HSE06 gives a neutral B vacancy (site 1 of 3) in Ga2Al2B3P7 in Cm (42-atom cell) (remark: doubtful: the moment doesn't fit the electron count, so bands are partly filled on this k-mesh) a calculated HOMO-LUMO energy gap ΔEHL of 0.000 eV, a net spin magnetic moment per cell of 1.5 Bohr magnetons and a largest single-site spin moment (m_max) of 0.218 Bohr magnetons. HSE06 predicts that the Sb(Sn) defect (8-fold site) in Sr5Sn3 in Fmmm (1 in every 12 substituted) has a calculated HOMO-LUMO energy gap ΔEHL of 0.000 eV.